Simulation summary

Sc5Sn3Se (space group P63/mcm, #193)
functional: r2SCAN meta-GGA
E above hull: 0.0 meV per atom
atomisation energy per atom: 4.63 eV atom⁻¹
density of states at the Fermi level: 0.63 per eV per atom
γ_band: 13.32 mJ/(mol K²)
volumetric mass density: 5.44 g/cm^3
formation energy with SOC: -1.024 eV atom⁻¹

Th5SbTe4 (space group P4/mmm, #123), element: Te
functional: PBEsol, harmonic, at constant volume
constant-volume heat capacity at 298 K (PBEsol, harmonic approximation): 244 J/(mol K)

WMo4Al (space group C2/m, #12)
functional: r2SCAN meta-GGA
E above hull: 90 meV per atom
atomisation energy per atom: 5.76 eV atom⁻¹
density of states at the Fermi level: 0.50 per eV per atom
γ_band: 7.08 mJ/(mol K²)
volumetric mass density: 10.61 g/cm^3
formation energy with SOC: -0.079 eV atom⁻¹

SmPu2O6 (space group P-3m1, #164)
functional: r2SCAN meta-GGA
remark: 4f levels left out
density of states at the Fermi level: 0.32 per eV per atom
γ_band: 6.75 mJ/(mol K²)
volumetric mass density: 10.36 g/cm^3
total mag. moment w/o 4f contribution: 7 μB per formula unit
density of states at the Fermi level with spin-orbit coupling: 0.36 per eV per atom

BeSnSb2 (space group I-42d)
functional: PET-OMAD-S (machine-learned potential)
lowest zone-center optical phonon frequency (negative if imaginary): 55.94 cm⁻¹
α_V/3 (300 K): 8.108 ppm/K
Grüneisen parameter at room temperature: 0.901
isobaric heat capacity at room temperature: 90.32 J/(mol K)
entropy at 298.15 K: 141.92 J/(mol K)

TaIrPtNi (space group I-4m2, #119)
functional: PBEsol+DMFT
Sommerfeld coefficient γ: 8.496 mJ/(mol K²)

Ca2Au3Ga4Sn (space group P-4m2, #115)
functional: r2SCAN meta-GGA
E above hull: 24 meV per atom
atomisation energy per atom: 3.45 eV atom⁻¹
density of states at the Fermi level: 0.34 per eV per atom
γ_band: 8.0 mJ/(mol K²)
volumetric mass density: 8.50 g/cm^3
formation energy with SOC: -0.566 eV atom⁻¹

SrPdO3 (space group Cmcm, #63)
functional: r2SCAN meta-GGA
C_V at 50 K: 12.5 J/(mol K)
C_V at 100 K: 37.5 J/(mol K)
C_V at 200 K: 77.0 J/(mol K)
C_V at 298 K: 97.5 J/(mol K)
C_V at 600 K: 116.5 J/(mol K)
C_V at 1000 K: 121.5 J/(mol K)